formula & space group & theory & absorption of a small sphere in water (400 to 700 nm) [μm²/μm³] & absorption of a small sphere in water (700 to 1350 nm) [μm²/μm³] \\
\hline
Y3Ag2Ga9 & Immm & r²SCAN & 11 & 4.7 \\